First-principles data

CsNa$_{5}$Sb$_{2}$ (Immm, No. 71) was studied in r2SCAN+rVV10, where its cell volume equals 608.8 Å³, its number of formula units Z equals 2 and its volume per atom equals 38.05 Å³. SrLiAs (P6$_{3}$/mmc, No. 194) was studied in vdW-DF-C09, where its volume of the conventional unit cell equals 139.1 Å³ and its number of formula units Z equals 2. zinc-blende aluminium arsenide was studied in HSE06+D3, where its cell volume equals 177.1 Å³ and its number of atoms in the cell equals 8. Within r2SCAN+D3(BJ), 1T-silicon ditelluride is found to have a unit cell volume of 83.27 Å³ and a number of formula units Z of 1. Ca3Zn6As3BiP2 (P31m) was studied in DFT-PBE, where its cell volume (15 atoms) equals 326.6 Å³. Bi3GaBr3 (Pm-3m) was studied in DFT-PBE, where its unit cell volume equals 237.6 Å³ and its number of formula units Z equals 1. Within DFT-r2SCAN, NaLiCdO$_{2}$ (P3m1, No. 156) is found to have a cell volume of 61.70 Å³ and a number of atoms in the cell of 5. Ba$_{2}$UBe$_{2}$As$_{4}$ (C2/m, No. 12) was studied in DFT-r2SCAN, where its cell volume V (Z = 2) equals 445.1 Å³. Within DFT-PBE, BaSn$_{5}$ (P6/mmm, No. 191) is found to have a volume of the unit cell (Z = 1) of 196.4 Å³. Within PET-OMATPES (a learned potential that was trained on r2SCAN), at its own relaxed structure and not DFT's, Heusler Ni$_{2}$TiGa is found to have a unit cell volume of 198.6 Å³ and a number of formula units Z of 4. Within MACE-MPA-0 (machine-learned potential), ScCu2 (I4/mmm) is found to have a volume of the unit cell of 91.22 Å³, a number of formula units Z of 2 and a volume per atom of 15.20 Å³. Within DFT-r2SCAN, Ta$_{4}$Pd$_{3}$Pt (Fmm2, No. 42) is found to have a unit cell volume of 517.5 Å³ and a number of formula units Z of 4. Cu$_{6}$ZnSi (P-6m2, No. 187) was studied in DFT-r2SCAN, where its cell volume equals 93.76 Å³, its number of formula units Z equals 1 and its volume per atom equals 11.72 Å³. Ti2Pt3Ni3 (Pmmm) was studied in MACE-MPA-0 (machine-learned potential), where its cell volume V equals 109.1 Å³ and its number of atoms in the cell equals 8. Pd4PtCu7 (P-3m1) was studied in DFT-r2SCAN, where its cell volume V equals 157.6 Å³ and its number of formula units Z equals 1. Within PET-MAD-S 1.6 (machine-learned potential), Nb$_{2}$Si (I4/mcm, No. 140) is found to have a conventional cell volume of 196.3 Å³, a number of atoms in the cell of 12 and a volume per atom of 16.36 Å³. Within DFT-r2SCAN, Ba$_{3}$La$_{4}$O$_{9}$ (R3, No. 146) is found to have a unit cell volume (hexagonal axes, Z = 3) of 949.9 Å³. Within DFT-PBE, NaLiBa$_{2}$Pd$_{2}$H$_{6}$ (P-3m1, No. 164) is found to have a unit cell volume of 188.8 Å³ and a number of formula units Z of 1. aluminum orthophosphate (P-4n2, No. 118) was studied in r2SCAN+rVV10, where its volume of the conventional unit cell equals 382.3 Å³ and its number of atoms in the cell equals 24. Within DFT-r2SCAN, Ba$_{2}$Ni$_{2}$GeP (C2/m, No. 12) is found to have a volume of the conventional unit cell (24 atoms) of 570.2 Å³ and a volume per atom of 23.76 Å³. Within DFT-r2SCAN, Fr$_{2}$TlScF$_{6}$ (Fm-3m, No. 225) is found to have a volume of the conventional unit cell (Z = 4) of 841.2 Å³ and a volume per atom of 21.03 Å³. Within DFT-HSE06, digallium tritelluride (Cc, No. 9) is found to have a unit cell volume (20 atoms) of 641.7 Å³. SrHfSb$_{6}$ (P4/mmm, No. 123) was studied in DFT (LDA), where its conventional cell volume equals 207.8 Å³, its number of formula units Z equals 1 and its volume per atom equals 25.98 Å³. Within MACE-MPA-0 (machine-learned potential), W$_{4}$Cr$_{5}$ (I4/mmm, No. 139) is found to have a conventional cell volume (Z = 2) of 249.8 Å³. W2S3Se (P3m1) was studied in r2SCAN+D3(BJ), where its unit cell volume equals 112.7 Å³ and its number of atoms in the cell equals 6. Pb$_{2}$Sb$_{2}$S$_{5}$ (Pnma, No. 62) was studied in HSE06+D3, where its conventional cell volume (36 atoms) equals 852.1 Å³. Within DFT-r2SCAN, GaAl2P3 (C222) is found to have a conventional cell volume of 490.0 Å³, a number of formula units Z of 4 and a volume per atom of 20.42 Å³. AlAu$_{3}$O$_{6}$ (C2/m, No. 12) was studied in DFT-PBEsol, where its unit cell volume equals 247.9 Å³, its number of formula units Z equals 2 and its volume per atom equals 12.39 Å³. Within rMS-RPBEl, CaYB$_{2}$O$_{6}$ (R-3, No. 148) is found to have a cell volume V (hexagonal axes, Z = 3) of 387.3 Å³ and a volume per atom of 12.91 Å³. Within DFT-r2SCAN, Y3Pt5 (Cmmm) is found to have a cell volume of 310.9 Å³ and a number of formula units Z of 2. Ca2YSe3 (Immm) was studied in r2SCAN+rVV10, where its unit cell volume equals 296.9 Å³, its number of atoms in the cell equals 12 and its volume per atom equals 24.74 Å³. rock-salt barium sulphide was studied in rSCAN, where its unit cell volume equals 267.5 Å³ and its number of formula units Z equals 4.